Computed values

Compound & Symmetry & Theory & Result & measured \\
\hline
hexagonal LaSc$_{2}$Ni$_{9}$ & No. 194 & r2SCAN meta-GGA & E_above_hull 0.0 meV per atom; cohesive energy of the solid 4.85 eV per atom; DOS(E$_{F}$) 0.87 per eV per atom; unrenormalised electronic heat capacity coefficient 24.7 mJ/(mol K²); mass density 7.70 g/cm^3 & - \\
orthorhombic BaCa$_{2}$Ga & No. 63 & r2SCAN meta-GGA & E_above_hull 12 meV per atom; cohesive energy of the solid 2.55 eV per atom; DOS(E$_{F}$) 0.16 per eV per atom; unrenormalised electronic heat capacity coefficient 1.52 mJ/(mol K²); mass density 3.16 g/cm^3 & - \\
trigonal CaPdPt$_{2}$Si$_{2}$ & No. 164 & r2SCAN meta-GGA & E_above_hull 39 meV per atom; cohesive energy of the solid 5.39 eV per atom; DOS(E$_{F}$) 0.34 per eV per atom; unrenormalised electronic heat capacity coefficient 4.80 mJ/(mol K²); mass density 9.42 g/cm^3; SOC-corrected formation energy -0.897 eV per atom & - \\
CaScSn2 & Amm2 & r2SCAN meta-GGA & E_above_hull 108 meV per atom; cohesive energy of the solid 3.77 eV per atom; DOS(E$_{F}$) 0.68 per eV per atom; unrenormalised electronic heat capacity coefficient 6.44 mJ/(mol K²); mass density 5.02 g/cm^3; SOC-corrected formation energy -0.616 eV per atom & - \\
tetragonal MnPd$_{2}$Cu & No. 123 & r2SCAN meta-GGA & E_above_hull 0.0 meV per atom; cohesive energy of the solid 4.20 eV per atom; DOS(E$_{F}$) 0.27 per eV per atom; unrenormalised electronic heat capacity coefficient 2.52 mJ/(mol K²); mass density 9.82 g/cm^3 & - \\
Heusler HoCu2In & - & r2SCAN meta-GGA & E_above_hull 31 meV per atom; DOS(E$_{F}$) 0.32 per eV per atom; unrenormalised electronic heat capacity coefficient 3.04 mJ/(mol K²); mass density 9.61 g/cm^3 & - \\
monoclinic Zr$_{8}$C$_{2}$N & No. 12 & r2SCAN meta-GGA & E_above_hull 102 meV per atom; cohesive energy of the solid 6.65 eV per atom; DOS(E$_{F}$) 0.62 per eV per atom; unrenormalised electronic heat capacity coefficient 15.9 mJ/(mol K²); mass density 6.35 g/cm^3 & - \\
V2RhPt5 & Amm2 & r2SCAN meta-GGA & E_above_hull 22 meV per atom; cohesive energy of the solid 5.89 eV per atom; DOS(E$_{F}$) 0.93 per eV per atom; unrenormalised electronic heat capacity coefficient 17.60 mJ/(mol K²); mass density 16.89 g/cm^3; SOC-corrected formation energy -0.478 eV per atom & - \\
Ba2PdAg & P21/m & r2SCAN meta-GGA & E_above_hull 1 meV per atom; cohesive energy of the solid 3.19 eV per atom; DOS(E$_{F}$) 0.61 per eV per atom; unrenormalised electronic heat capacity coefficient 5.80 mJ/(mol K²); mass density 6.07 g/cm^3 & - \\
cubic IrGe$_{2}$ & No. 225 & r2SCAN meta-GGA & E_above_hull 52 meV per atom; cohesive energy of the solid 5.18 eV per atom; DOS(E$_{F}$) 0.38 per eV per atom; unrenormalised electronic heat capacity coefficient 2.67 mJ/(mol K²); mass density 10.82 g/cm^3; SOC-corrected formation energy -0.207 eV per atom & - \\
orthorhombic ZrMoN$_{2}$ & No. 62 & r2SCAN meta-GGA & E_above_hull 0.0 meV per atom; cohesive energy of the solid 6.51 eV per atom; DOS(E$_{F}$) 0.29 per eV per atom; unrenormalised electronic heat capacity coefficient 2.76 mJ/(mol K²); mass density 8.11 g/cm^3 & - \\
orthorhombic Sc$_{4}$AgAl$_{3}$ & No. 47 & r2SCAN meta-GGA & E_above_hull 10 meV per atom; cohesive energy of the solid 4.14 eV per atom; DOS(E$_{F}$) 0.66 per eV per atom; unrenormalised electronic heat capacity coefficient 12.40 mJ/(mol K²); mass density 3.92 g/cm^3 & - \\
tetragonal Ag$_{9}$InAl$_{2}$ & No. 123 & r2SCAN meta-GGA & E_above_hull 36 meV per atom; cohesive energy of the solid 2.98 eV per atom; DOS(E$_{F}$) 0.30 per eV per atom; unrenormalised electronic heat capacity coefficient 8.4 mJ/(mol K²); mass density 9.17 g/cm^3 & - \\
cubic Si$_{7}$C & No. 215 & r2SCAN meta-GGA & E_above_hull 261 meV per atom; cohesive energy of the solid 4.85 eV per atom; DOS(E$_{F}$) 0.02 per eV per atom; unrenormalised electronic heat capacity coefficient 0.48 mJ/(mol K²); mass density 2.50 g/cm^3 & - \\
Hf3Ir2Si3 & Cmcm & r2SCAN meta-GGA & E_above_hull 46 meV per atom; cohesive energy of the solid 6.96 eV per atom; DOS(E$_{F}$) 0.51 per eV per atom; unrenormalised electronic heat capacity coefficient 9.60 mJ/(mol K²); mass density 12.87 g/cm^3; SOC-corrected formation energy -1.038 eV per atom & - \\
hexagonal ZrCo$_{2}$ & No. 194 & r2SCAN meta-GGA & E_above_hull 46 meV per atom; cohesive energy of the solid 5.25 eV per atom; DOS(E$_{F}$) 0.92 per eV per atom; unrenormalised electronic heat capacity coefficient 6.51 mJ/(mol K²); mass density 8.28 g/cm^3 & ZrCo2 (Fd-3m): density = 8.46 g/cm³ \\
orthorhombic Y$_{2}$MgRh$_{2}$ & No. 71 & r2SCAN meta-GGA & E_above_hull 2 meV per atom; cohesive energy of the solid 4.91 eV per atom; DOS(E$_{F}$) 0.52 per eV per atom; unrenormalised electronic heat capacity coefficient 6.10 mJ/(mol K²); mass density 6.51 g/cm^3 & - \\
tetragonal Hf$_{12}$TiAl$_{3}$ & No. 123 & r2SCAN meta-GGA & E_above_hull 42 meV per atom; cohesive energy of the solid 5.89 eV per atom; DOS(E$_{F}$) 0.94 per eV per atom; unrenormalised electronic heat capacity coefficient 35.5 mJ/(mol K²); mass density 11.52 g/cm^3; SOC-corrected formation energy -0.155 eV per atom & - \\
orthorhombic Zr$_{3}$AuO & No. 63 & r2SCAN meta-GGA & E_above_hull 0.0 meV per atom; cohesive energy of the solid 6.12 eV per atom; DOS(E$_{F}$) 0.65 per eV per atom; unrenormalised electronic heat capacity coefficient 7.60 mJ/(mol K²); mass density 9.24 g/cm^3; SOC-corrected formation energy -1.475 eV per atom & - \\
rhombohedral Mn$_{3}$Zr$_{3}$S$_{8}$ & No. 166 & r2SCAN meta-GGA & E_above_hull 31 meV per atom; cohesive energy of the solid 5.10 eV per atom; DOS(E$_{F}$) 0.29 per eV per atom; unrenormalised electronic heat capacity coefficient 9.5 mJ/(mol K²); mass density 3.92 g/cm^3 & - \\
orthorhombic Ta$_{6}$Mo$_{5}$Fe & No. 71 & r2SCAN meta-GGA & E_above_hull 25 meV per atom; cohesive energy of the solid 6.87 eV per atom; DOS(E$_{F}$) 0.56 per eV per atom; unrenormalised electronic heat capacity coefficient 16.0 mJ/(mol K²); mass density 13.77 g/cm^3; SOC-corrected formation energy -0.163 eV per atom & - \\
Ti8AlBi2 & C2/m & r2SCAN meta-GGA & E_above_hull 48 meV per atom; cohesive energy of the solid 4.34 eV per atom; DOS(E$_{F}$) 0.52 per eV per atom; unrenormalised electronic heat capacity coefficient 13.5 mJ/(mol K²); mass density 6.67 g/cm^3; SOC-corrected formation energy -0.179 eV per atom & - \\
monoclinic Ca$_{3}$Ga$_{2}$Al$_{4}$ & No. 12 & r2SCAN meta-GGA & E_above_hull 54 meV per atom; cohesive energy of the solid 3.31 eV per atom; DOS(E$_{F}$) 0.30 per eV per atom; unrenormalised electronic heat capacity coefficient 6.30 mJ/(mol K²); mass density 2.99 g/cm^3 & - \\
orthorhombic Y$_{6}$Fe$_{2}$Ge & No. 71 & r2SCAN meta-GGA & E_above_hull 117 meV per atom; cohesive energy of the solid 4.38 eV per atom; DOS(E$_{F}$) 0.52 per eV per atom; unrenormalised electronic heat capacity coefficient 11.07 mJ/(mol K²); mass density 5.22 g/cm^3 & - \\